Simulation summary

formula, space group, theory, Sommerfeld coefficient [mJ/(mol K²)]
Ag4 Ni5, "I4/mmm, No. 139", PBEsol+DMFT, 106.83